Calculated properties

orthorhombic CdSrK<sub>2</sub>Sb<sub>2</sub> (space group Pmc2<sub>1</sub>) by r2SCAN+rVV10 → bulk modulus B<sub>0</sub> 27 GPa
orthorhombic SiTe<sub>2</sub> (space group Ibam), (110) face by r2SCAN+rVV10 → specific surface energy 0.14 J m⁻²